First-principles data

Q: What does optPBE-vdW give for C$_2$N$_2$Te in Cmce?
A: The cell volume V is 908.2 Å³ and the number of atoms in the cell is 40.

Q: What does TM give for antiperovskite Mg$_3$NP?
A: The cell volume V is 70.89 Å³ and the number of formula units Z is 1.

Task: estimate the DFT (PBEsol) result for SnNiCo in Cmcm.
Answer: cell volume V 160.2 Å³ and number of atoms in the cell 12

Task: estimate the MACE-MPA-0 (machine-learned potential) result for ScBaLiSb$_2$ in I$\bar{4}$m2.
Answer: cell volume V 303.6 Å³, number of formula units Z 2 and volume per atom 30.36 Å³

Task: estimate the rev-vdW-DF2 result for WC in Fm$\bar{3}$m.
Answer: cell volume V 83.61 Å³ and number of atoms in the cell 8

Q: What does r2SCAN+rVV10 give for CaHf2S4 in P2/m?
A: The cell volume V is 148.0 Å³ and the number of atoms in the cell is 7.

Task: estimate the DFT (PBE) result for Al$_3$W in I4/mmm.
Answer: cell volume V (8 atoms) 121.9 Å³

Q: What does r2SCAN meta-GGA give for Ti$_6$O in P$\bar{3}$1c?
A: The cell volume V is 213.9 Å³ and the number of formula units Z is 2.

Q: What does r2SCAN meta-GGA give for BaSr3Ag in P21/m?
A: The cell volume V (10 atoms) is 494.0 Å³.

Task: estimate the GAM result for Al$_4$Ga$_2$Sb$_3$As$_3$ in P3m1.
Answer: cell volume V (12 atoms) 330.6 Å³ and volume per atom 27.55 Å³

Task: estimate the PBE+D3(BJ) result for MoW$_3$S$_3$Se$_5$ in P3m1.
Answer: cell volume V (12 atoms) 226.6 Å³

Q: What does PET-OMat-S (machine-learned potential) give for TaRbCs$_2$S$_2$Se$_2$ in Cmm2?
A: The cell volume V is 1259 Å³ and the number of formula units Z is 4.